Calculated properties

Formula  Space group  Functional  Result
Cd2Ti3O8  C2/m  r2SCAN  electron density-of-states effective mass 2.3 m_e; effective density of states in the conduction band at 300 K 8.7e+19 cm^-3; E_CB2 − E_CB1 0.47 eV; effective mass (holes) 2.1 m_e; hole DOS effective mass 5.2 m_e; effective DOS Nv (T = 300 K) 2.9e+20 cm^-3
UCrI₆  C2/m  r2SCAN+U+rVV10  electron density-of-states effective mass 5.2 m_e; effective density of states in the conduction band at 300 K 3e+20 cm^-3; CB1–CB2 separation within the CBM spin channel 0.28 eV; separation between Ec↑ and Ec↓ 1.15 eV; effective mass (holes) 1.5 m_e; hole DOS effective mass 1.6 m_e